When a cobalt atom occupying a magnesium lattice site in MgO (magnesia) is calculated with HSE06, the zero-phonon line energy E_ZPL for capture of a hole by the defect with charge -1 is 5.14 eV, the lattice relaxation energy for hole capture by the -1 charge state is 1.18 eV, the avg. phonon energy (h⁺ capture at q = -1) is 77 meV, the lower-bound estimate of the Huang–Rhys parameter S for hole trapping in charge state -1 is 15.3, the classical nonradiative hole-trapping barrier (defect charge -1 before capture) is 3.32 eV and the PL peak position for radiative hole capture by the -1 charge state is 3.96 eV.

We ran r²SCAN+U on V6Fe4Mn3O24 [P-1, triclinic] and found that its C11 is 212 GPa, its C12 is 71.8 GPa, its C13 is 71.2 GPa, its C22 is 155 GPa, its C23 is 67.4 GPa and its C33 is 136 GPa.

We ran r²SCAN with HSE06 band edges on In on C's site in Si2(CN2)N2 [Aea2] (remark: further charges may be stable) and found that its ZPL energy for electron capture by the 0 charge state is 3.44 eV, its ⟨ħω⟩ (e⁻ capture, initial q = 0) is 72 meV, its photoluminescence peak energy for radiative recombination of a conduction-band electron with the defect in charge state 0 is 2.63 eV and its PL FWHM (300 K, electron capture, initial charge 0) is 0.60 eV.

We ran r²SCAN+rVV10 on BaCuCdAlSe4 [I-4] and found that its ΔH_f is -1.12 eV per atom.